First-principles data

Calculations on the (113) surface of SrGa2Te2Se2 (Cccm) with DFT-r2SCAN yield a surface formation energy of 0.33 J/m^2.
Calculations on a pair made of an interstitial O atom and an interstitial H atom in β-silicon nitride with DFT-HSE06 (remark: the host may rearrange around H_i–O_i(-1); the host may rearrange around O_i(-2)) yield a binding energy E_b (E_F = E_v + E_g/2, positive means attraction) of 2.92 eV.
Calculations on Zn3AgPt4Ba2 (P-4m2, tetragonal) with DFT-r2SCAN yield an average net Bader charge per Ba atom of 1.32 e, an average net Bader charge per Pt atom of -0.94 e, an average net Bader charge per Ag atom of -0.03 e and an average net Bader charge per Zn atom of 0.38 e.
Calculations on BiSrO2Br (Cmcm, orthorhombic) (absolute temperature 600 K) with DFT-r2SCAN yield a lattice thermal conductivity along the a axis of 1.7 W/mK, a lattice thermal conductivity along [010] of 0.53 W/mK and a κ_lat (c axis) of 2.7 W/mK.
Calculations on TiZrZn2N4 (Pc, monoclinic) with DFT-r2SCAN yield a clamped-ion permittivity ε_∞ computed with the r2SCAN functional of 8.87.
Calculations on Ir2Mg (10-10) (P63/mmc, hexagonal) (outermost layer Mg2Ir, subsurface 2 Ir) with DFT-r2SCAN yield an E_vac − E_F of 4.19 eV.
Calculations on K2FeCl5·H2O (Pnma, orthorhombic) with DFT-HSE06 yield a calculated smallest direct band-gap energy E_g,dir of 3.20 eV.
Calculations on K2Cr2PuS6 (C2/m) with DFT-r2SCAN yield an average net Bader charge per K atom of 0.82 e, an average net Bader charge per Cr atom of 1.42 e, an average net Bader charge per Pu atom of 1.91 e and an average net Bader charge per S atom of -1.06 e.
Calculations on In2MnF6 (P-1, triclinic) with r2SCAN+U yield a manganese 3d occupation number per atom of 5.1, a barycentre of the filled part of the Mn 3d band referenced to the valence band edge E_v of -2.12 eV, an indium 5s occupation number per atom of 0.8, a barycentre of the filled part of the In 5s band referenced to the valence band edge E_v of -4.18 eV, an indium 5p occupation number per atom of 0.8 and a barycentre of the filled part of the In 5p band referenced to the valence band edge E_v of -3.95 eV.
Calculations on SnGe2Te3 (Cm) with DFT-r2SCAN yield a calculated largest E_g near the Fermi energy of 0.481 eV and a calculated energy gap between occupied and unoccupied states of 0.481 eV.
Calculations on GaZnScHf (F-43m, cubic) with MS-B86bl yield a near-Fermi-level density of states (DOS, window half-width ≈ 0.2 eV) of 0.467 states/eV per atom and a mean magnitude of the group velocity on the Fermi surface of 3.433 10⁵ m/s.
Calculations on CuGe2SiP4 (I-42m, tetragonal) with DFT-r2SCAN yield a Re(ε) at 633 nm of 12 and an ε_2 at 633 nm of 5.2.